{"compound": "Ca3Au2Sn2", "space_group": "No. 12", "method": "r²SCAN", "density of states at the Fermi level [per eV per atom]": 0.30}
{"compound": "Ag3SnCl2F6", "space_group": "No. 12", "method": "r²SCAN", "computed electronic band gap E_g with SOC included [eV]": 0.00}
{"compound": "LaY2MgO", "space_group": "No. 123", "method": "r²SCAN", "unscreened Drude ħω_p [eV]": 3.52, "lowest volume plasmon energy E_p [eV]": 7.99, "total solar absorptance of an opaque surface [%]": 44, "daylight transmittance of a 10 nm film [%]": 25, "energy width ΔE of the hyperbolic window [eV]": 0.00, "interband ε_2 averaged over 800–2500 nm": 24}
{"compound": "LaGdN2", "space_group": "No. 166", "method": "HSE", "computed band gap E_g [eV]": 0.91}
{"compound": "BaRhO2", "space_group": "Cmcm", "method": "LDA", "remark": "doubtful: it includes the strain energy of another functional's geometry", "enthalpy of formation [eV per atom]": -2.01}
{"compound": "ZnInGaSe3Te", "space_group": "No. 1", "method": "GGA-PBEsol", "m_h* (harmonic average over directions) [m_0]": 0.229}
{"compound": "Tl2HgNpCl6", "space_group": "No. 146", "method": "HSE", "computed band gap E_g [eV]": 2.71}
{"compound": "Lu3Ru2Ge3", "space_group": "No. 63", "method": "r²SCAN", "(ρλ)_max (worst transport axis) [×10⁻¹⁶ Ω m²]": 55.6}
{"compound": "Sc3NS2", "space_group": "No. 164", "method": "r²SCAN", "energy width ΔE of the hyperbolic window [eV]": 0.00, "interband ε_2 averaged over 800–2500 nm": 18}
{"compound": "Cs2AgMnCl5", "space_group": "No. 36", "method": "r²SCAN+U+rVV10", "electron occupation of the 3p subshell per chlorine atom": 5.7, "barycentre of the filled part of the Cl 3p band referenced to the valence band edge E_v [eV]": -1.98}
{"compound": "La2MgAu4Ga3", "space_group": "P-4m2", "method": "r²SCAN", "computed electronic band gap E_g with SOC included [eV]": 0.00}
{"compound": "Ba5Mg4Ag4", "space_group": "No. 87", "method": "r²SCAN", "absorption cross section per unit volume of a small sphere in water from 400 to 700 nm [μm²/μm³]": 30, "absorption cross section per unit volume of a small sphere in water from 700 to 1350 nm [μm²/μm³]": 5.7}
{"compound": "rhombohedral AgTaO3", "space_group": "No. 161", "method": "MS2", "enthalpy of formation [eV per atom]": -1.99}
{"compound": "Ni9ZnSn2", "space_group": "No. 123", "method": "PET-OMat-S (machine-learned potential)", "bulk modulus [GPa]": 167}
{"compound": "Cr7Ga3", "space_group": "No. 12", "method": "r²SCAN", "remark": "doubtful", "average volume per atom [Å^3/atom]": 14.1}
{"compound": "K4CuAgSb2", "space_group": "No. 12", "method": "r²SCAN+rVV10", "bulk/shear modulus ratio": 2.14, "longitudinal speed of sound [km/s]": 3.06, "S-wave velocity V_S [km/s]": 1.64, "average acoustic velocity [km/s]": 1.83, "Debye temperature [K]": 171, "lower limit of lattice thermal conductivity [W/(m K)]": 0.35}
{"compound": "CoMnTeO6", "space_group": "No. 102", "method": "r²SCAN+U", "one-dimensional r.m.s. amplitude of vibration of cobalt atoms at 0 K [angstrom]": 0.037, "one-dimensional r.m.s. amplitude of vibration of manganese atoms at 0 K [angstrom]": 0.034, "one-dimensional r.m.s. amplitude of vibration of tellurium atoms at 0 K [angstrom]": 0.027, "one-dimensional r.m.s. amplitude of vibration of oxygen atoms at 0 K [angstrom]": 0.053}
{"compound": "TlLaZnTe3", "space_group": "No. 63", "method": "r²SCAN+rVV10", "EFG tensor eigenvalue V_zz for Tl [×10²¹ V/m²]": -5.52, "electric field gradient asymmetry η at the thallium nucleus": 0.13, "EFG tensor eigenvalue V_zz for La [×10²¹ V/m²]": 2.93, "electric field gradient asymmetry η at the lanthanum nucleus": 0.27, "La NQCC (absolute value) [MHz]": 14.6, "highest NQR transition frequency for La [MHz]": 3.11}
{"compound": "TlGa3I8", "space_group": "No. 12", "method": "r²SCAN+rVV10", "first-neighbor distance r(Ga–I) [angstrom]": 2.54, "first-neighbor distance r(Tl–I) [angstrom]": 3.54}
{"compound": "Ag4ZnIn", "space_group": "No. 123", "method": "r²SCAN", "absorption cross section per unit volume of a small sphere in water from 400 to 700 nm [μm²/μm³]": 18, "absorption cross section per unit volume of a small sphere in water from 700 to 1350 nm [μm²/μm³]": 1.4}
{"compound": "ZnZrO3", "space_group": "No. 167", "system": "electrons as charge carriers", "method": "HSE06 with spin–orbit coupling", "absolute Seebeck coefficient S(T = 300 K) at doping level N = 1e+18 cm⁻³ [μV K⁻¹]": -400, "absolute Seebeck coefficient S(T = 300 K) at doping level N = 1e+19 cm⁻³ [μV K⁻¹]": -210, "absolute Seebeck coefficient S(T = 300 K) at doping level N = 1e+20 cm⁻³ [μV K⁻¹]": -68}
{"compound": "MoSbO5", "space_group": "No. 14", "method": "r²SCAN+U", "bulk modulus [GPa]": 98}
{"compound": "Pb2ZnO2Br2", "space_group": "No. 12", "method": "BEEF-vdW", "remark": "without LO-TO splitting", "maximum zone-center phonon frequency (no LO-TO splitting) [cm-1]": 551}
{"compound": "PtZn3", "space_group": "No. 139", "method": "GGA-PBEsol", "electronic density of states near the Fermi level (within about 0.4 eV) [states/eV per atom]": 0.234}
{"compound": "La6Rh3Pt", "space_group": "No. 11", "method": "r²SCAN", "5d-projected local density of states at the Fermi level per eV per lanthanum atom": 0.79, "4f-projected local density of states at the Fermi level per eV per lanthanum atom": 0.074, "4d-projected local density of states at the Fermi level per eV per rhodium atom": 0.14, "5d-projected local density of states at the Fermi level per eV per platinum atom": 0.10}
{"compound": "C", "space_group": "No. 227", "system": "Sn–H complex (Sn_C–H_i)", "method": "r²SCAN", "binding energy E_b (isolated defects minus complex) for (Sn_C–H_i)^{+1} formed from Sn_C^{0} + H_i^{+1} [eV]": 0.95, "binding energy E_b (isolated defects minus complex) for (Sn_C–H_i)^{0} formed from Sn_C^{0} + H_i^{0} [eV]": -0.27, "binding energy E_b (isolated defects minus complex) for (Sn_C–H_i)^{-1} formed from Sn_C^{0} + H_i^{-1} [eV]": -0.15}
{"compound": "K9BiP4S16", "space_group": "No. 18", "method": "r²SCAN+rVV10", "VB1–VB2 splitting [eV]": 0.00}
{"compound": "c-BN", "system": "C–vacancy complex (C_N–V_B)", "method": "HSE", "remark": "C_N–v_B(-3) may not be converged; C_N–v_B can rearrange into a lower defect", "binding energy E_b (isolated defects minus complex) for (C_N–V_B)^{-3} formed from C_N^{-1} + V_B^{-2} [eV]": -0.84}
{"compound": "YZnGa", "space_group": "No. 194", "method": "r²SCAN", "4d-projected local density of states at the Fermi level per eV per yttrium atom": 0.80, "3d-projected local density of states at the Fermi level per eV per zinc atom": 0.015, "4s-projected local density of states at the Fermi level per eV per gallium atom": 0.006, "4p-projected local density of states at the Fermi level per eV per gallium atom": 0.23}
{"compound": "Zn2Sn5As8", "space_group": "No. 111", "method": "r²SCAN+rVV10", "computed minimum vertical gap between the valence and conduction bands [eV]": 0.42}
{"compound": "Ac2MgFeO6", "space_group": "C2/m", "method": "r²SCAN+U shifted to the HSE06 gap", "computed energy difference ΔE (absorption onset minus band gap) [eV]": 0.25, "energy at which direct absorption first reaches 10 per micrometre [eV]": 2.15, "ideal solar conversion efficiency of a 0.5 micron thick PV cell without phonon-assisted absorption [%]": 22.8}
{"compound": "ZnBeSe2", "space_group": "No. 122", "system": "+4.5% shear strain between [110] and [001]", "method": "CHGNet 0.3.0 (machine-learned potential)", "E_strain [meV per atom]": 2.985, "shear stress τ [GPa]": 1.096}